{"compound": "LuScSe2O6F2", "space_group": "Pm", "method": "r²SCAN", "static k value": 9.5}
{"compound": "Rh₄Bi₄SeS₃", "space_group": "R3", "method": "GGA-PBEsol", "remark": "doubtful", "static k value": 40.3}
{"compound": "CrVS₃", "space_group": "P2₁/m", "method": "r2SCAN and PBEsol+U", "static k value": 17.0}
{"compound": "YAlO₃", "space_group": "Imma", "system": "-1% axial strain in the [100] direction", "lab value": "unstrained YAlO3 (Pnma): static permittivity = 16 (298 K)", "method": "GGA-PBEsol", "static k value": 21.8}